Simulation summary

- Br3 H3 N1 Y1 (P-1, #2): r2SCAN+rVV10 mean Bader charge (Y) 2.12 e, mean Bader charge (N) -1.26 e, mean Bader charge (H) 0.43 e, mean Bader charge (Br) -0.72 e
- Cu1 In1 Ni2 (Pmmn, #59): r2SCAN mean Bader charge (Ni) -0.20 e, mean Bader charge (Cu) -0.07 e, mean Bader charge (In) 0.47 e
- Fe12 P7 Ti2 (P-6, #174): r2SCAN mean Bader charge (Ti) 1.54 e, mean Bader charge (Fe) 0.27 e, mean Bader charge (P) -0.90 e
- Bi1 Ga3 In3 (R-3, #148): r2SCAN mean Bader charge (In) 0.20 e, mean Bader charge (Ga) -0.13 e, mean Bader charge (Bi) -0.20 e
- C32H22F10N2O6 (P-1, #2): r2SCAN+rVV10 mean Bader charge (C) 0.42 e, mean Bader charge (H) 0.15 e, mean Bader charge (O) -1.23 e, mean Bader charge (N) -1.34 e, mean Bader charge (F) -0.67 e
- Al1 F1 O6 P2 (C2/c, #15): r2SCAN mean Bader charge (Al) 2.65 e, mean Bader charge (P) 3.92 e, mean Bader charge (O) -1.60 e, mean Bader charge (F) -0.90 e
- BeGeN2 (Pna21): r2SCAN mean Bader charge (Be) 1.73 e, mean Bader charge (Ge) 2.07 e, mean Bader charge (N) -1.90 e
- C8H17ClF2N3O2P (P-1): r2SCAN+rVV10 mean Bader charge (F) -0.67 e